Crystal; Space group; Functional; ε″ (interband, 0.5 eV); ε″ (interband, 0.75 eV); ε″ (interband, 1 eV); ε″ (interband, 1.25 eV); ε″ (interband, 1.5 eV); ε″ (interband, 2 eV)
Sc2Rh5SnSi2; P4/mbm; r2SCAN meta-GGA; 41; 28; 22; 19; 16; 16
CrSe2; P-3m1; r2SCAN+rVV10; 18; 12; 14; 16; 7.9; 6.6